In2Te2BrCl (space group Pm) was studied in r²SCAN+rVV10, where its unit-cell volume equals 408.5 Å³, its number of formula units Z equals 2 and its volume per atom equals 34.04 Å³.

Within DFT (r2SCAN), Ti4Co5In (space group P4/mmm) is found to have a unit cell volume (Z = 1) of 136.9 Å³.

Within r²SCAN+U, CuCl2 (space group P21/c) is found to have a unit cell volume (6 atoms) of 120.5 Å³.

Within DFT (PBEsol), TiV4AlC2 (space group P-6m2) is found to have a volume of the unit cell of 95.41 Å³, a number of formula units Z of 1 and a volume per atom of 11.93 Å³.